| Crystal | Symmetry | Method | Result |
|---|---|---|---|
| orthorhombic K3Pu2Cl8 | Cmmm, orthorhombic | r²SCAN+rVV10 | computed band gap 0.00 eV |
| YGe(010) (Cmcm)/BaZrO3(110) (Pm-3m) junction | - | r²SCAN+rVV10 | shortest distance across 2.14 Å; interface dipole -0.35 eV |
| Na4SnSi2Se6 | C2 | r²SCAN shifted to the HSE06 gap | computed onset above band gap 0.23 eV; onset of direct absorption at 10 per μm 2.89 eV; direct absorption at 589 nm 0.00 per μm; efficiency of an ideal solar cell 0.5 μm thick by direct absorption 10.5 % |
| triclinic RbPuGeSe4 | P-1, triclinic | r²SCAN+rVV10 | field gradient Vzz (Rb) 2.39 ×10²¹ V/m²; field gradient's asymmetry (Rb) 0.23; quadrupole coupling size (Rb) 7.72 MHz; highest NQR line (Rb) 3.89 MHz; field gradient Vzz (Ge) -2.40 ×10²¹ V/m²; field gradient's asymmetry (Ge) 0.56 |